K2SrCdSb2 [Pmc21] by r²SCAN+rVV10 and r²SCAN -> strongest Raman line 78 cm-1, strongest Raman line percent of area 14, strongest Raman line efficiency 1000 ×10⁻⁹ per cm per sr, total Raman efficiency 7300 ×10⁻⁹ per cm per sr, mean electronic permittivity 8.62
CuLi2Sb [F-43m, cubic] by DFT (r2SCAN) -> strongest Raman line 360 cm-1, strongest Raman line percent of area 50, strongest Raman line efficiency 4100 ×10⁻⁹ per cm per sr, total Raman efficiency 8200 ×10⁻⁹ per cm per sr, mean electronic permittivity 14.66
behoite (beryllium hydroxide) by DFT (r2SCAN) -> strongest Raman line 3489 cm-1, strongest Raman line percent of area 53, strongest Raman line efficiency 110 ×10⁻⁹ per cm per sr, total Raman efficiency 210 ×10⁻⁹ per cm per sr, mean electronic permittivity 2.41
HgMgS2 [Pmc2_1, orthorhombic] by DFT (r2SCAN) -> strongest Raman line 84 cm-1, strongest Raman line percent of area 29, strongest Raman line efficiency 400 ×10⁻⁹ per cm per sr, total Raman efficiency 1400 ×10⁻⁹ per cm per sr, mean electronic permittivity 5.49
Zn2YLaAs2O2 [P4mm, tetragonal] by DFT (r2SCAN) -> strongest Raman line 95 cm-1, strongest Raman line percent of area 40, strongest Raman line efficiency 1000 ×10⁻⁹ per cm per sr, total Raman efficiency 2500 ×10⁻⁹ per cm per sr, mean electronic permittivity 8.92
Nd4Na5Si4O16F [I-4, tetragonal] by DFT (r2SCAN) -> strongest Raman line 835 cm-1, strongest Raman line percent of area 19, strongest Raman line efficiency 27 ×10⁻⁹ per cm per sr, total Raman efficiency 150 ×10⁻⁹ per cm per sr, mean electronic permittivity 3.00
magnesium sesquicarbide [Pnnm, orthorhombic] by DFT (r2SCAN) -> strongest Raman line 1216 cm-1, strongest Raman line percent of area 47, strongest Raman line efficiency 820 ×10⁻⁹ per cm per sr, total Raman efficiency 1700 ×10⁻⁹ per cm per sr, mean electronic permittivity 5.14
WCu2Te4 [I-42m, tetragonal] by r²SCAN+rVV10 and r²SCAN -> strongest Raman line 192 cm-1, strongest Raman line percent of area 49, strongest Raman line efficiency 28000 ×10⁻⁹ per cm per sr, total Raman efficiency 56000 ×10⁻⁹ per cm per sr, mean electronic permittivity 10.55
Ga2MgSiAs4 [I-42m, tetragonal] by DFT (r2SCAN) -> strongest Raman line 245 cm-1, strongest Raman line percent of area 29, strongest Raman line efficiency 1300 ×10⁻⁹ per cm per sr, total Raman efficiency 4500 ×10⁻⁹ per cm per sr, mean electronic permittivity 10.32
InNb3P6O24 [R3, rhombohedral] by DFT (r2SCAN) -> strongest Raman line 1285 cm-1, strongest Raman line percent of area 18, strongest Raman line efficiency 150 ×10⁻⁹ per cm per sr, total Raman efficiency 870 ×10⁻⁹ per cm per sr, mean electronic permittivity 3.25